First-principles data

compound; symmetry; method; maximum zone-center phonon frequency without the nonanalytic correction [cm⁻¹]
Ba3Nb2Mo2O12; R-3m; DFT (PBEsol); 799